## C4H2N2 (P-1)
HSE06+D3 results
magnetic moment per formula unit: 0.00 μB